With TPSS, we obtain for Mo replacing vanadium ($\mathrm{Mo_{V}}$) in VSiSb (P4/nmm) (1 in 8) (remark: doubtful: it includes the strain energy of another functional's geometry) a substitution energy of 0.31 eV.